Calculated properties

With HSE06 + SOC, we obtain for n-type carriers in spinel-type HgAl2Se4 a Seebeck coefficient at 900 K (doping 1e+18 per cm³) of -328 μV/K and a Seebeck coefficient at 900 K (doping 1e+19 per cm³) of -155 μV/K.

With r²SCAN+rVV10 with HSE06 band edges, we obtain for a HoS(100) (Fm-3m)/XeIF7(001) (I4/m) Schottky contact (remark: this method failed a lab check: a barrier's change between two metals on one substrate; 4f levels left out) an electron barrier of 0.968 eV and a hole barrier of 3.73 eV.

Calculations on GdYCu2O4 (space group P-3m1) with r2SCAN yield a formation energy of -2.54 eV per atom.

With PBEsol, we obtain for BaCaZnTe3 (space group Cmcm) (+2.25% shear strain between [001] and [100]) a calculated smallest direct gap of 1.438 eV.

Calculations on a S vacancy in Tl3Cu3Ta2S8 (space group C2, No. 5) (site 4c at 0.17 1.0 0.93) with DD-RSH-CAM (remark: further charges may be stable) yield a transition level above valence band (-1/-2) of 2.91 eV and a transition level below conduction band (-1/-2) of 0.19 eV.

With r2SCAN, we obtain for Ag3AuIn3O8 (space group P-1, No. 2) a calculated band gap of 0.41 eV.

With r²SCAN+rVV10, we obtain for KTa2Te4 (space group C2/m, No. 12) a magnetic moment of 0.00 μB per atom.

With r²SCAN+rVV10, we obtain for Rb4N2Cl3 (space group C2/c, No. 15) an energy above hull of 55 meV/atom, a cohesive energy of 3.42 eV/atom and a density of 2.82 g/cm³.

With r2SCAN, we obtain for WFe2B4 (space group Immm, No. 71) a magnetic moment of 0.00 μB per atom.

With PET-OMat-S (machine-learned potential), we obtain for TaMoRu2Si2 (space group Pmm2, No. 25) (1 + 1 superlattice) a volume of 14.5 Å³ per atom.

With r2SCAN, we obtain for the crystalline NbZrC2–amorphous ZrO2 interface, with 4.5 O/nm² at the interface (remark: a learned potential made the glass; this method failed its lab check) an effective work function of 3.443 eV.

Calculations on a Zr dopant on a Tm site in TmAgSe2 (space group P2_12_12_1, No. 19) with HSE06 (remark: 4f levels left out) yield a transition level above valence band (+1/0) of 1.31 eV, a transition level below conduction band (+1/0) of 0.75 eV, a transition level above valence band (0/-1) of 1.98 eV and a transition level below conduction band (0/-1) of 0.07 eV.

With r2SCAN, we obtain for CaCr2Se4 (space group P2/m, No. 10) (at 300 K) a median free path (heat carriers) of 24 nm, a median speed (heat carriers) of 2.2 km/s and a median lifetime (heat carriers) of 11 ps.

With r²SCAN+U, we obtain for K2CoNpO6 (space group I4/mmm, No. 139) an energy above hull of 117 meV/atom and a density of 5.34 g/cm³.

With r²SCAN+rVV10, we obtain for a self-localized hole in ordered Sb2Se0.75S2.25 (space group P-1, No. 2) (remark: no self-trapped carrier was found) a trapping energy of 0.00 eV.

With r2SCAN, we obtain for CoAu4Zn5 (space group P4/mmm, No. 123) a plasma frequency of 6.60 eV, a rms Fermi velocity of 10.6 ×10⁵ m/s, a resistivity times mean free path of 12.4 ×10⁻¹⁶ Ω m², a lowest plasma frequency of 4.75 eV, a highest plasma frequency of 7.35 eV and a resistivity times mean free path along best axis of 10.1 ×10⁻¹⁶ Ω m².

With r²SCAN+rVV10, we obtain for C17H13N3O (space group P-1, No. 2) an energy above hull of 275 meV/atom, a cohesive energy of 5.22 eV/atom and a density of 1.39 g/cm³.

Calculations on BaAgSbSe3 (space group P2_1/m, No. 11) with r²SCAN+rVV10 yield an electron mass (along b) of 0.14 m_e, an electron mass (at 6° from a) of 0.42 m_e and an electron mass (at 6° from the normal to the ab plane) of 8.0 m_e.

With HSE06, we obtain for LaMg3P3 (space group P63/mmc) an electronic permittivity of 8.00, a refractive index of 2.83, a birefringence of 0.065, a reflectance below the gap of 0.228 and an electronic polarisability of 27.6 Å³ per formula unit.

Calculations on Mg4HfPt15 (space group P4/mmm, No. 123) with r2SCAN yield a unscreened plasma energy of free electrons of 4.77 eV, a least unscreened plasma energy over polarisations of 3.81 eV, a lowest plasmon of 21.06 eV, a sunlight absorbed by an opaque piece of 35 %, a daylight through a 10 nm film of 14 % and a width of hyperbolic range of 0.00 eV.

Calculations on Zr2CrPt (space group P4/mmm) with r2SCAN yield an interband ε2 (0.5 eV) of 65, an interband ε2 (0.75 eV) of 40, an interband ε2 (1 eV) of 29, an interband ε2 (1.25 eV) of 28, an interband ε2 (1.5 eV) of 28 and an interband ε2 (2 eV) of 24.

With r²SCAN with HSE06 band edges, we obtain for Bi vacancy in Ag3BiS3 (space group P21/c) (in the growth that favours it most) (remark: further charges may be stable) a formation energy with Fermi level in mid gap of 0.97 eV.

Calculations on Ag2In2TeS3 (space group C2) with r²SCAN+rVV10 yield a density of 5.29 g/cm³, an energy above competing phases of 41 meV/atom and a cohesive energy of 3.38 eV/atom.

With HSE06 + SOC, we obtain for holes in 2H-MoS2 (space group P63/mmc) a highest power factor over relaxation time (300 K) of 3.5 ×10¹⁰ W/(m K² s), a highest power factor over relaxation time (600 K) of 10 ×10¹⁰ W/(m K² s) and a highest power factor over relaxation time (900 K) of 20 ×10¹⁰ W/(m K² s).